Computed values

C14H18N4Se2 in P-1
functional: r²SCAN+rVV10
hole mass m_h at 27 degrees from [11−1]: 3.2 m0
hole effective mass at 25° from the normal to the ac plane: 7.6 m0

CsKVS3 in C2/m
functional: r²SCAN+rVV10
effective hole mass parallel to b: 1.6 m0
hole effective mass along c: 36 m0